Calculated properties

GdSc₂₂AlTe₁₂S₂₄ [Pm]
functional: r2SCAN+rVV10
conventional cell volume: 1496 Å³
number of formula units Z: 1
volume per atom: 24.94 Å³

Cd₄HgS₃Te₂ [R3m]
functional: PBEsol
conventional cell volume (hexagonal axes): 850.7 Å³
number of formula units Z: 3

In₂GaP₂As [I4̄m2]
functional: PBEsol
conventional cell volume: 292.8 Å³
number of atoms in the cell: 12
volume per atom: 24.40 Å³

BaCu₂P₄ [Fddd]
functional: r2SCAN
conventional cell volume (Z = 8): 1051 Å³

hexagonal diamond tin [P6₃/mmc]
functional: r2SCAN-L
conventional cell volume: 142.5 Å³
number of atoms in the cell: 4

Cu3Au-type Pt₃Pb
functional: PET-OMat-S (machine-learned potential)
conventional cell volume: 70.34 Å³
number of atoms in the cell: 4

Ta₈V₃Mo [I4mm]
functional: MACE-MPA-0 (machine-learned potential)
conventional cell volume: 404.2 Å³
number of atoms in the cell: 24
volume per atom: 16.84 Å³

Rh₃Pd₃Zn₃InGa₂ [Cmm2]
functional: PET-OMat-S (machine-learned potential)
conventional cell volume: 354.9 Å³
number of formula units Z: 2
volume per atom: 14.79 Å³